DFT results

With r2SCAN+U, we obtain for NaNiScF6 (space group P-31c) a mh* (∥ c) of 32 mₑ.
With r2SCAN, we obtain for BaGaF5 (space group C2/c) a hole effective mass at 17° from the c axis of 5.3 mₑ, a hole effective mass at 17° from the normal to the bc plane of 5.9 mₑ and a hole effective mass along [010] of 20 mₑ.
With r2SCAN, we obtain for Sr2NdCu2GaO7 (space group Ima2) a hole effective mass along [010] of 0.34 mₑ and a mh* (∥ c) of 0.51 mₑ.
With r2SCAN, we obtain for NaLiTeF6 (space group P42nm) a m* of holes parallel to the (001) plane of 4.3 mₑ and a mh* (∥ c) of 44 mₑ.
Calculations on GaAsO3 (space group R3m) with r2SCAN yield a m* of holes parallel to the (001) plane of 1.5 mₑ and a mh* (∥ c) of 3.5 mₑ.
Calculations on InTeCl (space group P21/c) with r2SCAN+rVV10 yield a mh* (2° from c*) of 0.53 mₑ, a hole effective mass along [010] of 1.7 mₑ and an effective hole mass along a direction 2° from the a axis of 12 mₑ.
With r2SCAN+rVV10, we obtain for Sb(N3)3 (space group P-1) a mh* (13° from c*) of 1.0 mₑ, an effective hole mass along a direction 11° from the a axis of 1.4 mₑ and a hole effective mass mh* at 15° from [010] of 2.6 mₑ.
With r2SCAN, we obtain for NH4Cu(HSeO3)2Cl (space group Pnma) a hole effective mass along [010] of 1.2 mₑ, a hole effective mass along a of 11 mₑ and a mh* (∥ c) of 16 mₑ.
Calculations on BaSi2O2N2 (space group Cmc21) with r2SCAN yield a hole effective mass along a of 2.6 mₑ, a hole effective mass along [010] of 2.7 mₑ and a mh* (∥ c) of 3.2 mₑ.
With r2SCAN, we obtain for K2PuF6 (space group Immm) a hole effective mass along [010] of 12 mₑ and a hole effective mass along a of 26 mₑ.
With r2SCAN+rVV10, we obtain for Bi4VTe7 (space group P-3m1) a m* of holes parallel to the (001) plane of 1.2 mₑ and a mh* (∥ c) of 42 mₑ.
With r2SCAN+rVV10, we obtain for Rb6AlP3 (space group P21/m) a mh* (6° from c*) of 1.4 mₑ, a hole effective mass along [010] of 2.4 mₑ and an effective hole mass along a direction 6° from the a axis of 2.9 mₑ.
With r2SCAN, we obtain for BiB3O6 (space group Pca21) a mh* (∥ c) of 0.96 mₑ and a hole effective mass along [010] of 1.9 mₑ.
Calculations on CsScNpS5 (space group Cmcm) with r2SCAN+rVV10 yield a hole effective mass along a of 0.28 mₑ, a mh* (∥ c) of 1.0 mₑ and a hole effective mass along [010] of 14 mₑ.
With r2SCAN+rVV10, we obtain for LiHgVO4 (space group P-421m) a m* of holes parallel to the (001) plane of 3.1 mₑ and a mh* (∥ c) of 10 mₑ.
With r2SCAN, we obtain for ZrF4 (space group P-1) a mh* (4° from b*) of 1.3 mₑ, a hole effective mass at 3° from the c axis of 13 mₑ and a hole effective mass at 3° from the normal to the bc plane of 44 mₑ.
With r2SCAN, we obtain for YCuS2 (space group P3m1) a m* of holes parallel to the (001) plane of 0.64 mₑ and a mh* (∥ c) of 1.2 mₑ.
With r2SCAN, we obtain for In(IO3)3 (space group P63) a m* of holes parallel to the (001) plane of 29 mₑ and a mh* (∥ c) of 6.0 mₑ.
With r2SCAN+rVV10, we obtain for CoSb2Se4 (space group C2/m) a hole effective mass along [010] of 0.38 mₑ, a hole effective mass along a of 0.52 mₑ and an effective mass of holes along c* of 3.4 mₑ.
Calculations on CdUTiO6 (space group P-31c) with r2SCAN yield a m* of holes parallel to the (001) plane of 1.2 mₑ and a mh* (∥ c) of 6.3 mₑ.
With r2SCAN+rVV10, we obtain for Ba2LaAlS5 (space group Cmc21) a hole effective mass along [010] of 0.51 mₑ, a hole effective mass along a of 4.0 mₑ and a mh* (∥ c) of 8.9 mₑ.
With r2SCAN, we obtain for orthorhombic CaZrO3 (space group Pnma) a hole effective mass along [010] of 1.4 mₑ, a mh* (∥ c) of 4.7 mₑ and a hole effective mass along a of 6.1 mₑ.
With r2SCAN+rVV10, we obtain for EuBr2 (space group P-3m1) a m* of holes parallel to the (001) plane of 14 mₑ.
With r2SCAN+rVV10, we obtain for Rb4(O2)2Cl (space group P2/m) a hole effective mass along [010] of 5.3 mₑ and a hole effective mass along a of 18 mₑ.